r²SCAN gives Au<sub>12</sub>CuMg<sub>3</sub> (#123) a DOS at the Fermi level of 0.31 per eV per atom. HSE predicts that the (001) facet of Cr<sub>2</sub>Rh<sub>3</sub> (#139) (slab thickness = 9.1 Å) has a calculated band gap of 0.00 eV. GGA-PBEsol gives Hg<sub>2</sub>MgSSeTe (#1) a Θ<sub>D</sub> (elastic) of 162.7 K. r²SCAN+U predicts that CoO<sub>5</sub>PaSr (#15) has a net spin moment of 0.00 μB per atom. r²SCAN+rVV10 predicts that Cl<sub>5</sub>NaNpRb (#15) has an atomic volume of 32.4 Å³/atom. r²SCAN predicts that BiO<sub>5</sub>PbV (#12) has a net spin moment of 0.00 μB per atom. SevenNet-l3i5+D3(BJ) (machine-learned potential) predicts that hafnium germanate (#119) has an enthalpy of formation of -2.53 eV per atom. r²SCAN predicts that Ag<sub>2</sub>IrSc<sub>3</sub> (#65) has a shortest Sc–Ir distance of 2.79 Å and a shortest Sc–Ag distance of 2.85 Å. r²SCAN gives ordered Hf<sub>0.5</sub>Ti<sub>0.5</sub>O<sub>2</sub> (#18) (remark: signs depend on the cell's orientation) a NLO coefficient d14 of -2.93 pm/V. r²SCAN with HSE06 band edges predicts that S<sub>i</sub> in orthorhombic perovskite calcium zirconium sulfide has a (3+/2+) defect level above the top of the valence band of 0.17 eV, a (3+/2+) defect level below the bottom of the conduction band of 1.86 eV, a (2+/0) defect level above the top of the valence band of 0.58 eV, a (2+/0) defect level below the bottom of the conduction band of 1.45 eV, a (0/2−) defect level above the top of the valence band of 1.93 eV and a (0/2−) defect level below the bottom of the conduction band of 0.09 eV. r²SCAN+rVV10 gives barium aluminum sulfide (#125) a Ba-projected mean phonon frequency of 83 1/cm, an Al-projected mean phonon frequency of 337 1/cm and a S-projected mean phonon frequency of 246 1/cm. HSE06+BSE gives MgTiO3 (R3c) (on the lattice of MgSnO3) a binding energy E<sub>bind</sub> of the lowest momentum-direct exciton of 1.123 eV, a spectral position of the lowest-energy bright exciton of 4.049 eV and a real part of the complex refractive index at 589 nm with excitonic effects of 2.215. In experiments on unstrained MgTiO3 (geikielite (hexagonal), R-3), the refractive index is 2.19 (mean index). r²SCAN+rVV10 predicts that Ir<sub>3</sub>Mo<sub>2</sub>Ni<sub>3</sub> (#187) has a calculated band gap of 0.00 eV. r²SCAN with HSE06 band edges predicts that Al<sub>Hf</sub> in calcium hafnium sulfide (#62) (remark: further charges may be stable) has a (3+/1−) defect level above the top of the valence band of 0.51 eV and a (3+/1−) defect level below the bottom of the conduction band of 1.83 eV. r²SCAN with HSE06 band edges predicts that Vac<sub>S</sub> in LaOS (#64) has a ZPL (h⁺ capture at q = -1) of 1.65 eV and a ΔE<sub>b</sub> (classical, nonradiative hole capture, q = -1) of 0.01 eV. r²SCAN+rVV10 shifted to the HSE06 gap predicts that Rb3AlBi2 (Ibam, no. 72) has a calculated excess of the optical onset over the energy gap of 0.33 eV, a photon energy at which the direct absorption coefficient reaches 10 μm⁻¹ of 1.65 eV, an α at 589 nm (direct transitions only) of 22 per μm and a photovoltaic efficiency limit of a 0.5 μm film from direct optical transitions of 15.4 %. r²SCAN predicts that Cu<sub>4</sub>GePd (#12) has a per-atom electron population of the occupied Pd(4d) states of 9.4, a mean energy of the filled palladium 4d states measured from the Fermi level of -3.50 eV, a per-atom electron population of the occupied Cu(3d) states of 9.8, a mean energy of the filled copper 3d states measured from the Fermi level of -3.12 eV, a per-atom electron population of the occupied Ge(4s) states of 1.5 and a mean energy of the filled germanium 4s states measured from the Fermi level of -9.29 eV. r²SCAN+rVV10 gives CsIrCl6 (R-3m) a shortest Ir–Cl distance of 2.30 Å and a shortest Cs–Cl distance of 3.73 Å. GGA-PBEsol predicts that AuBaPSr (#216) has a lowest ω<sub>opt</sub>(Γ) (< 0 if imaginary) of 68.68 1/cm and a birefringence Δn (n<sub>e</sub> − n<sub>o</sub>) of 0.000. PET-OMAD-S (machine-learned potential) predicts that AlIn<sub>5</sub>P<sub>4</sub>Sb<sub>2</sub> (#156) has an atomic volume of 27.3 Å³/atom. r²SCAN predicts that TiW5 (Cmmm) has a calculated E<sub>g</sub> (with SOC) of 0.00 eV. PBEsol+DMFT at 600 K with a fixed double counting predicts that AsTiZr (#139) has a magnetic-ion share of the DMFT DOS at the gap edge where that share is smaller (0 if gapless or if a wide band sets the gap) of 0.00 %. SevenNet-0 (machine-learned potential) predicts that InSn3C3N (Pm) has a Voigt–Reuss–Hill shear modulus of 63.21 GPa, an E<sub>VRH</sub> of 165.5 GPa, a polycrystalline Poisson's ratio ν (Hill average) of 0.309, a theoretical Vickers hardness (H<sub>v</sub>, empirical model) of 9.544 GPa, a polycrystalline longitudinal sound velocity of 5.870 km s⁻¹ and a polycrystalline shear wave velocity of 3.086 km s⁻¹. rev-vdW-DF2 gives Ba<sub>3</sub>Cu<sub>3</sub>Si<sub>2</sub> (#63) a calculated band gap of 0.00 eV. r²SCAN with spin–orbit coupling predicts that electrons as charge carriers in K2NiF4-type F<sub>4</sub>K<sub>2</sub>Mg has a maximum power factor per unit relaxation time (PF/τ) at room temperature of 3.2 ×10¹⁰ W/(m K² s), a maximum power factor per unit relaxation time (PF/τ) at 600 K of 8.8 ×10¹⁰ W/(m K² s) and a maximum power factor per unit relaxation time (PF/τ) at 900 K of 16 ×10¹⁰ W/(m K² s). RPA+ on r²SCAN's orbitals predicts that molybdenum hopping between interstitial positions in wurtzite gallium mononitride (charge state +3, unpaired electrons: 3) (remark: If the spin changes on the way, to 1 unpaired electrons, the barrier in r2SCAN could be as low as 1.70 eV; If the spin changes on the way, to 1 unpaired electrons, the barrier in HSE06 could be as low as 1.93 eV; r2SCAN's gap at that k-point is only 0.48 eV in one structure, and the RPA is unsure at small gaps; this method missed its lab check) has a migration energy within the (0 0 1) plane of 2.08 eV. r²SCAN gives AuGe<sub>3</sub>La (#63) a V<sub>zz</sub>(La) of -2.43 ×10²¹ V/m², a La-site field-gradient asymmetry parameter of 0.22, an abs(C<sub>Q</sub>) for La of 12.1 MHz and a highest-frequency La NQR line of 2.58 MHz. r²SCAN predicts that Ca<sub>2</sub>O<sub>5</sub>SnZn (#36) has a calculated band gap of 2.60 eV. HSE06 with spin–orbit coupling gives hole-type charge carriers in AsO<sub>8</sub>VY<sub>2</sub> (#119) a thermopower S with 1e+18 carriers/cm³ at 900 K of 869 uV/K, a thermopower S with 1e+19 carriers/cm³ at 900 K of 670 uV/K, a thermopower S with 1e+20 carriers/cm³ at 900 K of 472 uV/K and a thermopower S with 1e+21 carriers/cm³ at 900 K of 278 uV/K. r²SCAN gives BaO<sub>4</sub>PdSr (#107) a volume-specific absorption cross-section σ<sub>abs</sub>/V of a small sphere in H₂O (400–700 nm) of 14 μm²/μm³ and a volume-specific absorption cross-section σ<sub>abs</sub>/V of a small sphere in H₂O (700–1350 nm) of 8.9 μm²/μm³. r²SCAN gives AlRhSc<sub>4</sub> (#216) a V<sub>zz</sub>(Rh) of 10.8 ×10²¹ V/m², a Rh-site field-gradient asymmetry parameter of 0.00, a V<sub>zz</sub>(Al) of 1.26 ×10²¹ V/m², an Al-site field-gradient asymmetry parameter of 0.00, an abs(C<sub>Q</sub>) for Al of 4.47 MHz and a highest-frequency Al NQR line of 1.34 MHz. r²SCAN+rVV10 gives C<sub>4</sub>H<sub>8</sub>Li<sub>2</sub>O<sub>8</sub> (#2) a bulk modulus divided by modulus of rigidity of 2.41, a longitudinal speed of sound of 5.46 km s⁻¹, a transverse elastic wave velocity v<sub>t</sub> of 2.82 km s⁻¹, an average sound speed v<sub>avg</sub> of 3.16 km s⁻¹, a T<sub>D</sub> of 462 K and a minimum lattice thermal conductivity of 1.5 W m⁻¹ K⁻¹.